compound & symmetry & case & functional & remark & result & experiment \\
\hline
cubic GeTe(100) grown on PbBrF(001) & - & - & r²SCAN+rVV10 & - & work per unit area to separate the interface into two free surfaces 0.387 J m-2; shortest film–substrate distance 3.18 Å; interface dipole -0.289 eV & - \\
Sr3Zr2RuO9 & P4/mmm & - & r²SCAN+D3(BJ)-ATM & doubtful & largest atomic spin magnetic moment 1.267 μB & - \\
Pd2B & No. 58 & (110) face, 6.9 Å thick layer & GGA-PBEsol & - & electronic density of states near the Fermi level (within about 0.2 eV) 0.318 states/eV per atom & - \\
LiMoO2(AsO4) & No. 33 & - & r²SCAN & - & mean Bader charge on lithium atoms 0.91 e; mean Bader charge on molybdenum atoms 2.82 e; mean Bader charge on arsenic atoms 2.86 e; mean Bader charge on oxygen atoms -1.10 e & - \\
V5Cr & No. 65 & Mn-on-vanadium substitution (Mn_V) (site 2 of 3), dopant: Mn, 10% & HSE12s & - & electronic density of states near the Fermi level (within about 0.4 eV) 0.693 states/eV per atom & - \\
VCrB4 & No. 71 & - & r²SCAN & - & plasma frequency 3.81 eV; rms Fermi velocity ⟨v_F²⟩^(1/2) 3.30 ×10⁵ m/s; resistivity–mean free path product (ρλ) 12.3 ×10⁻¹⁶ Ω m²; smallest intraband plasma frequency 3.40 eV; plasma frequency along the direction where it is highest 4.05 eV; electrical resistivity times electron mean free path (ρ·λ) for transport along the best axis 10.2 ×10⁻¹⁶ Ω m² & - \\
WMoTe4 & Cmm2 & - & r²SCAN shifted to the HSE06 gap + spin-orbit coupling & - & zero-frequency electronic refractive index 3.78; clamped-ion dielectric permittivity ε(∞) 14.3; n(589 nm) 4.49; Δn (long-wavelength limit) 0.862; birefringence at 589 nm 1.169; direct absorption edge (α = 1 μm⁻¹) 1.24 eV & - \\
BaSrZn2Bi4 & No. 107 & - & r²SCAN+rVV10 & - & average interband dielectric loss factor ε″ over the 800–2500 nm band 7.8 & - \\
BiZnFeO5 & No. 14 & - & r²SCAN+U & - & absolute local spin moment on Fe including SOC 3.87 μB & - \\
Ca2Pt2InGa3 & Cm & - & r²SCAN & metallic, and in good metals electrons carry most of the heat & ratio of bulk modulus to shear modulus 2.09; longitudinal sound velocity vL 3.78 km/s; shear-wave speed cs 2.04 km/s; Debye velocity 2.28 km/s; Debye temperature (ΘD) 250 K; minimum lattice contribution to the thermal conductivity 0.59 W m-1 K-1 & - \\
CaTiPd2 & No. 123 & - & r²SCAN & - & Ca 3d projected DOS at the Fermi level (states/eV per Ca atom) 0.43; Ti 3d projected DOS at the Fermi level (states/eV per Ti atom) 1.42; Pd 4d projected DOS at the Fermi level (states/eV per Pd atom) 0.19 & - \\
Ba3Al2HfO8 & No. 164 & - & r²SCAN & - & Hf NQCC (absolute value) 363 MHz; Hf NQR frequency ν_NQR (highest line) 77.9 MHz & - \\
BaCaPtGa & Amm2 & - & r²SCAN & - & C44 16.3 GPa; C55 14.6 GPa; C66 17.5 GPa & - \\
EuHfSb2 & No. 166 & - & r²SCAN+rVV10 & - & density of states at the Fermi level with spin-orbit coupling 0.57 per eV per atom & - \\
LaAu12 & No. 139 & - & r²SCAN & - & volume 19.4 Å³/atom & - \\
ZnWO4 & C2/c & - & r²SCAN+rVV10 & - & formation energy from the elements -2.12 eV atom⁻¹ & ZnWO4 (P2/c): formation enthalpy = -1235 kJ/mol (298 K) \\
La2YHfAs4 & P2/m & - & r²SCAN+rVV10 & - & imaginary dielectric function ε2 (interband only) at 0.5 eV 2.9; imaginary dielectric function ε2 (interband only) at 0.75 eV 0.87; imaginary dielectric function ε2 (interband only) at 1 eV 0.56; imaginary dielectric function ε2 (interband only) at 1.25 eV 4.0; imaginary dielectric function ε2 (interband only) at 1.5 eV 6.6; imaginary dielectric function ε2 (interband only) at 2 eV 9.3 & - \\
BaTe2 & I4/mcm & F on Te's site, in the growth that favours it most & r²SCAN+rVV10 with HSE06 band edges & - & E_form at the VBM (q = -1) 1.58 eV & - \\
Ag3SnGe3SiP6 & No. 42 & - & r²SCAN+rVV10 & - & formation energy from the elements -0.09 eV atom⁻¹ & - \\
Sr2ScTaO6 & P21/c & at 600 K & r²SCAN & - & Λ_median of heat-carrying phonons 7.4 nm; median velocity of the phonons responsible for heat conduction 2.9 km/s; median phonon lifetime (heat-carrying modes) 2.6 ps & - \\
CsVP2 & Fd-3m & - & HSE & - & lowest ω_opt(Γ) (< 0 if imaginary) 30.84 1/cm & - \\
Cu2AgSnP7 & No. 2 & - & perturbation theory (r²SCAN) & - & electronic contribution to the dielectric constant as entered in AMSET 15.9 & - \\
C12H12CdCl2N4 & No. 2 & - & r²SCAN+rVV10 shifted to the HSE06 gap & - & zero-frequency electronic refractive index 1.80; clamped-ion dielectric permittivity ε(∞) 3.24; n(589 nm) 1.84; Δn (long-wavelength limit) 0.326; birefringence at 589 nm 0.367; Abbe number Vd 26 & - \\
Ni5Pd7 & No. 12 & - & r²SCAN & - & average atomic basin volume of nickel from Bader analysis 11.1 Å3; average atomic basin volume of palladium from Bader analysis 15.1 Å3 & - \\
LiTlTeS3 & No. 63 & - & r²SCAN & - & reflectivity at 450 nm 46 %; reflectivity at 550 nm 43 %; reflectivity at 633 nm 39 %; reflectivity at 650 nm 38 % & - \\
RbPb2MoF8 & No. 10 & - & r²SCAN+U & - & volume 16.9 Å³/atom & - \\
Zn2V3O8 & No. 186 & - & r²SCAN+U & - & volume 10.5 Å³/atom & - \\
Ba2Zn3Ga4Sn & No. 115 & - & r²SCAN & metallic, and in good metals electrons carry most of the heat & ratio of bulk modulus to shear modulus 1.87; longitudinal sound velocity vL 3.76 km/s; shear-wave speed cs 2.10 km/s; Debye velocity 2.34 km/s; Debye temperature (ΘD) 245 K; minimum lattice contribution to the thermal conductivity 0.55 W m-1 K-1 & - \\
Co7NiSi16 & No. 225 & at T = 300 K & r²SCAN & metallic, and in good metals electrons carry most of the heat; the lattice part leaves out scattering by electrons, so may be too high & electronic thermal conductivity κe at room temperature estimated using the Wiedemann-Franz law 79 W m-1 K-1; phonon thermal conductivity 23 W m-1 K-1; lattice thermal conductivity without isotope scattering 23 W m-1 K-1; polycrystalline lattice thermal conductivity (100 nm grain size) 15 W m-1 K-1; phononic thermal diffusivity 8.2 mm²/s; isochoric heat capacity per unit volume 2.77 MJ/(m³ K); heat-capacity-weighted anharmonic linewidth-to-frequency ratio in percent 0.65 & - \\
CuBe2CoO4 & No. 160 & - & r²SCAN+U & - & G 102 GPa; Young's modulus E 263 GPa & - \\
ThTl2F6 & P-62m & neutral F vacancy (1-fold site), 27-atom cell, from the pure elements & SevenNet-0 (machine-learned potential) & - & formation energy 4.07 eV & - \\
HfTiMnFe & No. 99 & - & r²SCAN & - & average interband dielectric loss factor ε″ over the 800–2500 nm band 24 & - \\